## CaZrCo4Si4 (space group C2/m)
SevenNet-l3i5 (machine-learned potential) results
volume of the unit cell (Z = 2): 283.5 Å³

## magnesium zinc selenide (MgZn$_5$Se$_6$) (space group P3m1)
DFT (LDA) results
volume of the unit cell (Z = 1): 269.5 Å³

## Rh$_2$AgGa$_3$ intermetallic (space group P4/mmm)
DFT (r2SCAN) results
volume of the unit cell (Z = 1): 88.02 Å³
volume per atom: 14.67 Å³

## ZrTi$_2$Mo intermetallic (space group P4/mmm)
DFT (PBEsol) results
volume of the unit cell: 69.65 Å³
number of atoms in the cell: 4
volume per atom: 17.41 Å³

## BaIrGa$_2$ intermetallic (space group P6$_3$/mmc)
DFT (PBEsol) results
volume of the unit cell: 185.6 Å³
number of atoms in the cell: 8

## AlVSe2O8 (space group P21/c)
r²SCAN+U+rVV10 results
volume of the unit cell (48 atoms): 592.8 Å³

## Fe4Pd3Au (space group I4/mmm)
DFT (r2SCAN) results
volume of the unit cell (16 atoms): 223.8 Å³
volume per atom: 13.99 Å³

## Ba3Co2FeO8 (space group P21/m)
r²SCAN+U results
volume of the unit cell: 395.6 Å³
number of atoms in the cell: 28
volume per atom: 14.13 Å³

## titanium digermanide (space group P6/mmm)
PET-OMat-S (machine-learned potential) results
volume of the unit cell: 49.64 Å³
number of formula units Z: 1

## Hf$_4$AgAu$_3$Cu$_{16}$ intermetallic (space group P$\bar{4}$3m)
DFT (r2SCAN) results
volume of the unit cell: 327.1 Å³
number of atoms in the cell: 24

## niggliite (PtSn)
hybrid DFT (HSE06) results
volume of the unit cell (Z = 2): 80.71 Å³

## antiperovskite Sc$_3$SnC
DFT (r2SCAN) results
volume of the unit cell (Z = 1): 92.50 Å³
volume per atom: 18.50 Å³

## FePt4Pd (space group P4/mmm)
PET-OMat-S (machine-learned potential) results
volume of the unit cell: 90.00 Å³
number of formula units Z: 1

## Y$_2$HfSiO$_7$ (space group Cm)
DFT (LDA) results
volume of the unit cell (22 atoms): 307.7 Å³
volume per atom: 13.99 Å³

## V2CrCu (space group P4/mmm)
DFT (PBEsol) results
volume of the unit cell: 48.42 Å³
number of atoms in the cell: 4

## ScPtNiCu (space group Pmmm)
HSE03 results
volume of the unit cell (Z = 1): 56.37 Å³